DFT results

DFT (r2SCAN) gives orthorhombic ordered Ba0.5Sr0.5CuO2 (space group Amm2) a distance to the next valence band of its spin of 0.34 eV. DFT (r2SCAN) predicts that tetragonal plutonium tantalum oxide PuTa4O12 (space group I4/mmm) has a distance to the next valence band of its spin of 0.00 eV. r²SCAN+rVV10 gives triclinic RbAg2TeBr8 (space group P-1) a distance to the next valence band of its spin of 0.01 eV. r²SCAN+U gives ZnMnO2 (space group I-42d) a distance to the next valence band of its spin of 0.00 eV.